{"compound": "MgCrB₄", "space_group": "Pbam", "method": "r2SCAN, harmonic, at constant volume", "r2SCAN harmonic phonon heat capacity at 298 K [J/(mol K)]": 92.4}
{"compound": "YRuIr2B", "space_group": "P4/mmm", "method": "DFT (r2SCAN)", "energy above the ground-state hull [meV/atom]": 67, "E_coh per atom [eV per atom]": 6.80, "DOS at EF [per eV per atom]": 0.32, "Sommerfeld parameter γ from the bare DOS at EF [mJ/(mol K²)]": 3.75, "volumetric mass density [g cm⁻³]": 13.25, "ΔEf with SOC [eV per atom]": -0.609}
{"compound": "Hf₃ZrRu₄Co₁₆", "space_group": "P-43m", "method": "PBEsol+DMFT", "linear specific heat coefficient γ [mJ/(mol K²)]": 324.2}
{"compound": "LiHf₂Ta₃P₆", "space_group": "P6₃/mcm", "method": "r2SCAN, harmonic, at constant volume", "r2SCAN harmonic phonon heat capacity at 298 K [J/(mol K)]": 263}